Calculations on Cr₂OCl₂ in Fddd, #70 with r2SCAN+U fit to orders, Monte Carlo yield an antiferromagnetic ordering temperature T_N by total-energy mapping of 160 K.
With r2SCAN+U fit to orders, Monte Carlo, we obtain for barium monoferrite (BaFe₂O₄) in P6₃22, #182 an antiferromagnetic ordering temperature T_N by total-energy mapping of 865 K. As measured, BaFe2O4 (orthorhombic, Cmc21) has a Néel temperature of 880 K.
Calculations on rock-salt cobalt monoxide (transition: Néel) with r2SCAN+U fit to orders, Monte Carlo yield an antiferromagnetic ordering temperature T_N by total-energy mapping of 283 K. When CoO (Fm-3m) is measured, the Néel temperature is 291 K (rocksalt, bulk, approximate).
Calculations on Mo₂Cs₃Cl₉ in P-3m1, #164 (transition: Néel) with r2SCAN+U+rVV10 fit to orders, Monte Carlo yield an antiferromagnetic ordering temperature T_N by total-energy mapping of 52 K.
Calculations on FeLi₃Se₂I₂ in P-4m2, #115 (transition: Néel) with r2SCAN+rVV10 fit to orders, Monte Carlo yield an antiferromagnetic ordering temperature T_N by total-energy mapping of 452 K.